Calculated properties

According to r2SCAN, Li₂HgRhF₈ [Cmmm, no. 65] has a magnetic moment of 0.00 μB per formula unit.
At the r2SCAN level, CaFeAgSi₂ [I-4m2, no. 119] (remark: not the ground state) shows a net magnetic moment of 2.98 μB per formula unit.
According to PBE0, Rh₂VSn [I4/mmm, no. 139] (remark: in its own antiferromagnetic order) has a total magnetization of 0.00 μB per formula unit.
At the r2SCAN level, Na2Ta8C9 [R-3m] shows a magnetic moment of 0.00 μB per formula unit.
At the r2SCAN level, CoPt₂Fe₂ [I4mm, no. 107] (remark: another spin order may be lower) shows a net moment per formula unit of 9.01 μB.
According to r2SCAN, KSr₂Si₃O₈(OH) [P-1, no. 2] has a net moment of 0.00 μB/formula unit.
According to r2SCAN, Mn₃C₂N [P-6m2, no. 187] has a magnetic moment of 0.00 μB/formula unit.
According to r2SCAN, La₃As₂Cl [Immm, no. 71] has a total magnetic moment of 0.00 μB per formula unit.
At the PBEsol level, Mn₃AsTe₄ [I-42m, no. 121] (remark: not the ground state) shows a magnetic moment of 13.8 μB per formula unit.
According to r2SCAN, CrTi₂₃O₄₈ [Cm, no. 8] (remark: the magnetic order is undecided) has a magnetic moment per formula unit of 2.00 μB.
According to r2SCAN, Cu₂AlF₆ [Pnnm, no. 58] has a magnetic moment per formula unit of 1.00 μB.
At the r2SCAN level, Na₂Eu₂Ti₃O₁₀ [I4/mmm, no. 139] shows a total spin moment of 12.00 μB/formula unit.
According to r2SCAN, hexagonal yttrium oxide sulfide has a magnetic moment per formula unit of 0.00 μB.
At the HSE06 level, LiSrBi [P6₃/mmc, no. 194] shows a total spin moment per formula unit of 0.00 μB.
According to r2SCAN+rVV10, NaGa₂PSe₂ [I-4m2, no. 119] has a magnetic moment of 0.00 μB per formula unit.
At the r2SCAN level, MgZrMn₄ [F-43m, no. 216] shows a net moment per formula unit of 0.00 μB.